Calculated properties

[MS1] LiNbO3-type ZnTiO3 in R3c, +1.2% uniaxial strain along [0001]: calculated smallest direct gap = 3.402 eV [experiment: unstrained ZnTiO3 (R-3): band gap = 3.06 eV]
[PBEsol] cubic Nb3W(210) in Fm-3m: work function = 4.06 eV